First-principles data

CrP2O6 in C2/c
functional: hybrid DFT (HSE06)
unit cell volume: 435.2 Å³
number of atoms in the cell: 36

Na3Li intermetallic in Immm, #71
functional: DFT (r2SCAN)
unit cell volume: 267.6 Å³
number of atoms in the cell: 8